HfNb3O6 in R-3
functional: r2SCAN meta-GGA
cohesion energy calculated with SO coupling: 7.11 eV per atom

cubic Laves phase TaCr2
functional: r2SCAN meta-GGA
volume-normalized absorption cross section of a small nanosphere in water (400–700 nm): 7.8 μm²/μm³
volume-normalized absorption cross section of a small nanosphere in water (700–1350 nm): 2.6 μm²/μm³

Be2SnGeP4 in I-4, (2 1 3)-oriented surface
functional: r2SCAN meta-GGA
surface formation energy: 1.1 J/m2

Y3Mg7Ru in P63/mmc
functional: r2SCAN meta-GGA
reflectance at 450 nm: 61 %
reflectance at 550 nm: 64 %
reflectance at 633 nm: 69 %
reflectance at 650 nm: 70 %